{"formula": "Mg3Cd2HgTe6", "sg": "Cm, No. 8", "xc": "HSE06", "shortest Te nearest-neighbour distance [angstrom]": 2.794, "maximum distance from Te to its first-shell neighbors [angstrom]": 2.850}